Simulation summary

α-Zr<sub>2</sub>N<sub>2</sub>S was studied in PBEsol on HSE06 bands+SOC, where its μ<sub>h</sub> in the basal plane at room temperature equals 195.3 cm²/Vs, its hole mobility μ<sub>h</sub> along [001] at room temperature equals 233.1 cm²/Vs, its mean in-plane hole mobility at room temperature (plane of strain) equals 195.3 cm²/Vs and its component of the hole mobility tensor normal to the strained plane at room temperature equals 233.1 cm²/Vs.